| formula | space group | method | remark | most imaginary phonon frequency [cm-1] | highest phonon frequency [cm-1] | highest longitudinal phonon frequency at gamma [cm-1] |
|---|---|---|---|---|---|---|
| SrScAsO | Pmc21 | r²SCAN | has imaginary modes | -16 | 611 | 610 |